First-principles data

formula; space group; method; density [g/cm³]; cohesive energy (E_coh) [eV per atom]
lead fluoride (PbF3); No. 132; r2SCAN; 6.91; 3.66